Computed values

hexagonal Ba₃VTe₅ (space group P6₃/mcm) by r2SCAN (remark: the magnetic order is undecided) -> total magnetic moment 2.29 μB per formula unit
monoclinic Cs₂Pd₂NpS₄ (space group C2/m) by r²SCAN+rVV10 -> total magnetic moment 2.93 μB per formula unit
2H-TaSe2 (space group P63/mmc) by r²SCAN+rVV10 -> total magnetic moment 0.00 μB per formula unit
tetragonal MgHgS₂ (space group P4̄m2) by HSE06 -> total magnetic moment 0.00 μB per formula unit